{"compound": "VCoSi", "space_group": "P-62m", "method": "OFR2", "net moment [μB per atom]": 0.31}